Computed values

## P63/mmc BaAgP(0001) on Pnma GeSe(100)
r²SCAN+rVV10 results
work of separation: 0.631 J/m2
shortest interatomic distance across the interface: 3.46 Å

## Li₂O₇P₂Sn in P1̄, #2
r²SCAN shifted to the HSE06 gap results
static index of refraction (electronic only): 1.73
electronic dielectric constant: 3.01
optical constant n at 589 nm: 1.76
long-wavelength refractive-index anisotropy: 0.022
Δn(589 nm): 0.025
ν_d: 36

## GeO2 in C2/c
r²SCAN results
formation energy per atom: -1.73 eV per atom
lab value: GeO2 (phase not stated): formation enthalpy = -538 kJ/mol (298 K)

## AgSrY in I4mm, #107
r²SCAN results
main component V_zz of the EFG tensor at Sr: -5.26 ×10²¹ V/m²
asymmetry parameter of the electric field gradient at Sr: 0.00
magnitude of C_Q(Sr): 38.8 MHz
highest NQR transition frequency for Sr: 6.47 MHz
main component V_zz of the EFG tensor at Y: 3.26 ×10²¹ V/m²
asymmetry parameter of the electric field gradient at Y: 0.00

## HfMo₄O₁₆Zr in C2, #5, (001) biaxial strain, ε = -0.5%
HSE results
theoretical bandgap: 4.34 eV

## S₂Sb₂Se in Pnma, #62, valence-band holes
HSE06 + spin-orbit coupling results
peak thermoelectric power factor per relaxation time at room temperature for a thermopower magnitude of 100 μV/K or more: 5.4 ×10¹⁰ W/(m K² s)
peak thermoelectric power factor per relaxation time at 600 K for a thermopower magnitude of 100 μV/K or more: 26 ×10¹⁰ W/(m K² s)

## BaMgO₈Si₂Sr₂ in P3̄m1, #164, valence-band holes
HSE06 + spin-orbit coupling results
maximum power factor divided by relaxation time at room temperature: 19 ×10¹⁰ W/(m K² s)
maximum power factor divided by relaxation time at 600 K: 31 ×10¹⁰ W/(m K² s)
maximum power factor divided by relaxation time at 900 K: 36 ×10¹⁰ W/(m K² s)

## Ba₂O₁₃Zr₆ in C2/m, #12
r²SCAN results
G: 48.5 GPa
Young's modulus of elasticity: 128 GPa
Poisson's ratio: 0.32
ρ: 5.34 g/cm^3
bulk modulus: 114 GPa
universal anisotropic index: 0.85